First-principles data

| Crystal | Space group | Theory | Result |
|---|---|---|---|
| rock-salt CsF | Fm-3m | DFT-HSE06 | unit cell volume 224.0 Å³; number of formula units Z 4 |
| SnGeSi2O8 | P1 | SevenNet-l3i5 (machine-learned potential) | unit cell volume 247.3 Å³; number of atoms in the cell 12 |
| cubic radium lutetium niobium oxide Ra2LuNbO6 | #225 | DFT-r2SCAN | unit cell volume (Z = 4) 607.6 Å³; volume per atom 15.19 Å³ |
| TlGaSi7Te12 | P1 | DFT-HSE06 | unit cell volume (Z = 1) 974.2 Å³ |
| GaAlNBi | Pmm2 | DFT-PBE | unit cell volume 80.59 Å³; number of formula units Z 1 |
| Ta4RhSn | I422 | MACE-MPA-0 (machine-learned potential) | unit cell volume (Z = 2) 222.6 Å³ |
| orthorhombic intermetallic CaLaNi | #63 | BEEF-vdW | unit cell volume 359.9 Å³; number of formula units Z 4 |
| monoclinic ordered PbS0.25Te0.75 | #12 | MACE-MPA-0 (machine-learned potential) | unit cell volume (16 atoms) 532.2 Å³ |
| Ta2WVC2 | Pm | DFT-PBEsol | unit cell volume 75.35 Å³; number of atoms in the cell 6 |
| fcc calcium metal | #225 | vdW-DF-cx | unit cell volume (4 atoms) 163.4 Å³; volume per atom 40.85 Å³ |
| NbPd6Ga | P4/mmm | BEEF-vdW | unit cell volume (Z = 1) 125.2 Å³ |
| tetragonal lanthanum lutetium nitride LaLuN2 | #123 | optB88-vdW | unit cell volume 65.27 Å³; number of formula units Z 1 |